Calculations on intermetallic Zr₂Mo₃Co [R3̄m] with r2SCAN yield a bandwidth of spin-wave excitations of 171 meV.